Crystal, Space group, Functional, Isochoric specific heat at 298 K [J/(g K)]
CaB4O7, "Pmn21, orthorhombic", DFT-r2SCAN, 0.769
CsAs3O8, "C2/c, monoclinic", DFT-r2SCAN, 0.433